Compound; Symmetry; Functional; Result
LaRh4O8; R-3m, no. 166; r²SCAN; "energy above hull (E_hull) 60 meV/atom; E_coh per atom 5.15 eV/atom; density of states at the Fermi level 0.12 per eV per atom; unrenormalised electronic heat capacity coefficient 3.8 mJ/(mol K²); density 6.32 g/cm^3"
Zn2Ga6Sn; C2/m; r²SCAN; "energy above hull (E_hull) 85 meV/atom; E_coh per atom 2.50 eV/atom; density of states at the Fermi level 0.34 per eV per atom; unrenormalised electronic heat capacity coefficient 7.20 mJ/(mol K²); density 6.64 g/cm^3; formation energy with SOC 0.086 eV/atom"
Zr6MoIn; R-3, no. 148; r²SCAN; "energy above hull (E_hull) 104 meV/atom; E_coh per atom 5.34 eV/atom; density of states at the Fermi level 0.96 per eV per atom; unrenormalised electronic heat capacity coefficient 18.16 mJ/(mol K²); density 7.17 g/cm^3"
Mg2Ag5Al3; C2/m, no. 12; r²SCAN; "energy above hull (E_hull) 93 meV/atom; E_coh per atom 2.90 eV/atom; density of states at the Fermi level 0.25 per eV per atom; unrenormalised electronic heat capacity coefficient 5.9 mJ/(mol K²); density 6.17 g/cm^3"
Mo2Ni6Rh; C2/m, no. 12; r²SCAN; "energy above hull (E_hull) 29 meV/atom; E_coh per atom 5.01 eV/atom; density of states at the Fermi level 0.59 per eV per atom; unrenormalised electronic heat capacity coefficient 12.60 mJ/(mol K²); density 10.09 g/cm^3"
Sr3Ag2Al4; C2/m, no. 12; r²SCAN; "energy above hull (E_hull) 52 meV/atom; E_coh per atom 3.08 eV/atom; density of states at the Fermi level 0.50 per eV per atom; unrenormalised electronic heat capacity coefficient 10.71 mJ/(mol K²); density 4.02 g/cm^3"
Y6SnSe3S2; C2/m, no. 12; r²SCAN; "energy above hull (E_hull) 44 meV/atom; E_coh per atom 5.36 eV/atom; density of states at the Fermi level 0.33 per eV per atom; unrenormalised electronic heat capacity coefficient 9.4 mJ/(mol K²); density 5.46 g/cm^3; formation energy with SOC -1.900 eV/atom"
RhPt6Al; P4/mmm; r²SCAN; "energy above hull (E_hull) 38 meV/atom; E_coh per atom 5.73 eV/atom; density of states at the Fermi level 1.07 per eV per atom; unrenormalised electronic heat capacity coefficient 20.24 mJ/(mol K²); density 18.12 g/cm^3; formation energy with SOC -0.331 eV/atom"